Simulation summary

Formula	Symmetry	Method	Result
YGaAl2N4	Cm	GGA-PBEsol	unit-cell volume (Z = 2) 198.8 Å³
Sc3BO6	Pnma, orthorhombic	r²SCAN	unit-cell volume (40 atoms) 433.2 Å³
NbP	P63/mmc	r²SCAN	unit-cell volume 63.88 Å³; number of atoms in the cell 4; volume per atom 15.97 Å³
HfAu5	C2/m	r²SCAN	unit-cell volume 216.6 Å³; number of formula units Z 2